First-principles data

| Compound | Symmetry | System | Theory | Result |
|---|---|---|---|---|
| LaAs₂ | P2₁/c | - | r2SCAN+rVV10 | percentage lattice strain Δa/a at 1% volume dilatation 0.32; percent change in lattice parameter b per 1% change in volume 0.39; percent c-axis strain at 1% volumetric strain 0.29 |
| CdAg₂GeS₄ | I4̄2m | temperature: 900, bands: hse06, carriers: holes, doping: 19 | AMSET without the carriers' screening of phonons (r2SCAN's bands fitted to HSE06's, with spin-orbit coupling) | Seebeck coefficient calculated with AMSET at 900 K and a hole concentration of 10¹⁹ cm⁻³ 561 μV K⁻¹; peak thermoelectric power factor (PF) for holes calculated with AMSET at 900 K 11.4 μW/(cm K²); doping-optimised p-type AMSET power factor along the most favourable axis at 900 K 12.9 μW/(cm K²); thermoelectric power factor (PF) anisotropy ratio, best/worst axis, with hole doping optimized for the best axis (AMSET, T = 900 K) 1.5; ZT_max (p-type, T = 900 K, κph assumed) 0.71 |
| In5GaP5Sb | Pmm2 | - | HSE06 | calculated band gap Eg 0.78 eV |
| BaLiTe₂ | P4/nmm | - | r2SCAN+rVV10, from the optical spectrum | plasma frequency ωp of the free electrons 4.27 eV |